Calculated properties

## Ca8RhZn2 in C2/m
r2SCAN results
second-order elastic constant C11: 36.9 GPa
second-order elastic constant C12: 18.6 GPa
second-order elastic constant C13: 20.6 GPa
second-order elastic constant C22: 42.2 GPa
second-order elastic constant C23: 18.7 GPa
second-order elastic constant C33: 44.3 GPa

## Ti4Pd in I4/mmm
r2SCAN results
second-order elastic constant C11: 166 GPa
second-order elastic constant C12: 109 GPa
second-order elastic constant C13: 106 GPa
second-order elastic constant C33: 164 GPa
second-order elastic constant C44: 62.2 GPa
second-order elastic constant C66: 45.0 GPa

## Y4GaGeTe2 in P2/m
r2SCAN+rVV10 results
second-order elastic constant C11: 95.1 GPa
second-order elastic constant C12: 39.3 GPa
second-order elastic constant C13: 50.1 GPa
second-order elastic constant C22: 107 GPa
second-order elastic constant C23: 45.4 GPa
second-order elastic constant C33: 104 GPa

## Sr4PdCu3 in Pmm2
r2SCAN results
second-order elastic constant C44: 21.8 GPa
second-order elastic constant C55: 21.4 GPa
second-order elastic constant C66: 19.9 GPa

## V3Si2 in P4/mbm
r2SCAN results
second-order elastic constant C11: 352 GPa
second-order elastic constant C12: 110 GPa
second-order elastic constant C13: 106 GPa
second-order elastic constant C33: 293 GPa
second-order elastic constant C44: 147 GPa
second-order elastic constant C66: 140 GPa

## Cr3N in C2221
r2SCAN results
second-order elastic constant C11: 236 GPa
second-order elastic constant C12: 35.9 GPa
second-order elastic constant C13: 99.3 GPa
second-order elastic constant C22: 335 GPa
second-order elastic constant C23: 15.2 GPa
second-order elastic constant C33: 249 GPa

## MgZnS2 in P3m1
r2SCAN results
second-order elastic constant C11: 104 GPa
second-order elastic constant C12: 52.4 GPa
second-order elastic constant C13: 43.8 GPa
second-order elastic constant C33: 119 GPa
second-order elastic constant C44: 21.4 GPa
second-order elastic constant C14: -0.7 GPa

## ErPd2Si in Pnma
r2SCAN results
second-order elastic constant C44: 47.4 GPa
second-order elastic constant C55: 66.1 GPa
second-order elastic constant C66: 57.0 GPa